Simulation summary

## K<sub>2</sub>TlInO<sub>4</sub> [P2/m], Cd<sub>Tl</sub>, 1/6 substitution
r2SCAN results
a: 5.851 Å
length of lattice vector b: 3.372 Å
c lattice constant: 6.400 Å
⟨d<sub>NN</sub>⟩ (dopant site, 6-fold coordination): 2.304 Å
change in average atomic volume: -0.318 %

## Sr6Se5S [C2/m]
r2SCAN+rVV10 results
single-crystal elastic constant C44: 40.3 GPa
single-crystal elastic constant C55: 40.3 GPa
single-crystal elastic constant C66: 31.9 GPa
single-crystal elastic constant C15: -11.9 GPa
single-crystal elastic constant C25: 11.9 GPa
single-crystal elastic constant C35: 0.0 GPa

## CaPbF<sub>6</sub> (calcium hexafluoroplumbate) [Fm-3m]
G0W0+BSE results
E<sub>b</sub> (lowest direct exciton): 3.127 eV
lowest optically allowed excitonic transition energy: 5.005 eV
BSE refractive index at 589 nm: 1.445

## Mn<sub>3</sub>Co<sub>4</sub>Ge [P4/mmm]
PBEsol results
enthalpy of formation: -0.1 eV per atom

## Ta<sub>4</sub>AlC<sub>3</sub>(0001) deposited on Cu<sub>2</sub>MgSiS<sub>4</sub>(010)
r2SCAN+rVV10 results
shortest nearest-neighbor distance across the interface: 2.49 Å
interfacial dipole: 0.56 eV

## In<sub>3</sub>Ga<sub>3</sub>P<sub>2</sub>Sb<sub>4</sub> [Cm], Si<sub>In</sub> (site 3 of 3), 1/9 substitution
BEEF-vdW results
density of states within about 0.4 eV of the Fermi energy: 0.131 states/eV per atom

## CaCu<sub>2</sub>O<sub>4</sub> [I4<sub>1</sub>/a], N<sub>O</sub>, in equilibrium with the host's decomposition products
r2SCAN with HSE06 band edges results
formation energy E<sub>f</sub> of the defect with charge +1 for a Fermi level at the top of the valence band: 3.08 eV
formation energy E<sub>f</sub> of the defect with charge 0 for a Fermi level at the top of the valence band: 3.96 eV
formation energy E<sub>f</sub> of the defect with charge -1 for a Fermi level at the top of the valence band: 6.30 eV

## La<sub>3</sub>Pt<sub>2</sub>Ag<sub>2</sub>Ge<sub>4</sub> [Immm]
r2SCAN results
remark: metallic, and in good metals electrons carry most of the heat
Pugh ratio (K/G): 2.61
longitudinal wave speed c<sub>L</sub>: 4.04 km s⁻¹
v<sub>t</sub>: 2.03 km s⁻¹
average sound velocity: 2.28 km s⁻¹
Debye characteristic temperature: 242 K
amorphous limit of the lattice thermal conductivity: 0.57 W/mK

## C<sub>16</sub>H<sub>15</sub>Cl<sub>2</sub>NO<sub>2</sub>S [P-1]
r2SCAN+rVV10 results
theoretical band gap E<sub>g</sub>: 3.9 eV

## Cr<sub>4</sub>In [I4/m]
r2SCAN results
remark: not the ground state; doubtful: two programs disagree under PBEsol
Im(ñ) at 589 nm: 4.237

## Cu<sub>3</sub>AuS<sub>2</sub> [R32], +4.5% strain along [0001], no Poisson relaxation
HSE06 results
theoretical band gap E<sub>g</sub>: 1.9 eV

## BaUTiO<sub>6</sub>(0 1 1) slab [P2<sub>1</sub>/c], O termination above O and Ba
r2SCAN results
E<sub>surf</sub>: 0.8 J/m²

## La<sub>5</sub>Ge<sub>2</sub>C<sub>2</sub> [Pbam]
r2SCAN results
solar absorptance of an opaque sample: 50 %
daylight transmission at 10 nm thickness: 25 %
width of the hyperbolic region: 0.00 eV
average imaginary part of the interband relative permittivity (800–2500 nm): 23

## Ti<sub>4</sub>Mo<sub>3</sub>Co(01-18) slab [R-3m]
r2SCAN results
E<sub>surf</sub>: 2.3 J/m²

## VZn<sub>2</sub> [I4/mmm]
r2SCAN results
enthalpy of formation: -0.1 eV per atom

## wadeite-type Rb<sub>2</sub>SnSi<sub>3</sub>O<sub>9</sub>
r2SCAN results
enthalpy of formation: -2.7 eV per atom

## CsPuMo<sub>2</sub>O<sub>8</sub> [P-3m1]
r2SCAN results
size of the spin moment per plutonium atom with spin-orbit interaction included: 4.16 μB
net spin magnetisation including spin-orbit coupling: 4.85 μB per formula unit

## WBO<sub>4</sub> [I-4]
r2SCAN-L results
cell volume per atom: 16 Å³ per atom

## Mg12PdIn3 [P4/mmm]
r2SCAN results
intraband plasma frequency: 6.28 eV
root-mean-square Fermi velocity: 9.29 ×10⁵ m/s
λ × ρ<sub>0</sub>: 12.1 ×10⁻¹⁶ Ω m²
minimum plasma energy ħω_p: 5.79 eV
ω<sub>p</sub>,max: 6.50 eV
resistivity–mean free path product along the best axis: 11.3 ×10⁻¹⁶ Ω m²

## WMn<sub>2</sub>Ga(1 1 0) slab [Fm-3m], film thickness 6.2 Å
HSE06 results
remark: doubtful: the cells may be in different spin or electronic states, so their differences needn't come from the stated change
net magnetization: 1.5 μB per atom

## BaPdSn(0 0 1) slab [P2<sub>1</sub>3], film thickness 10.6 Å
r2SCAN results
density of states within about 0.2 eV of the Fermi energy: 0.584 states/eV per atom

## Zn<sub>2</sub>FeRh<sub>3</sub>O<sub>8</sub> [R-3m]
r2SCAN+U results
dE_g/dP: -1.4 meV/GPa
theoretical volume deformation potential of the band gap a<sub>V</sub>: 0.26 eV
theoretical hydrostatic deformation potential of the lowest direct gap (dE/d ln V): -2.09 eV
log-log slope of magnetic moment versus volume: 0.05
bulk modulus B: 195 GPa

## PtP2O6F2 [P-3], (10-13) surface, ending in F over half a plane of O, P (out of PtP2), half a plane of O, F, O, half a plane of O, PtP (out of PtP2), half a plane of O, F, O, O and 2 O
r2SCAN+rVV10 results
out-of-plane displacement of outer fluorine atoms (positive away from the slab centre): -0.79 Å

## AgCu<sub>6</sub> [Immm]
PET-OMAD-S (machine-learned potential) results
cell volume per atom: 12 Å³ per atom